Simulation summary

2H-MoS2 (P63/mmc), interstitial B / r²SCAN+rVV10 with HSE06 band edges (remark: further charges may be stable) / reorganization energy for hole capture by the q = 0 defect 0.13 eV / average vibrational quantum for hole capture by a center of charge 0 25 meV / lower bound on the HR factor for hole capture at charge 0 5.1 / classical activation energy for non-radiative capture of a hole by the defect with charge 0 0.79 eV / emission maximum assuming radiative hole capture by a center of charge 0 0.64 eV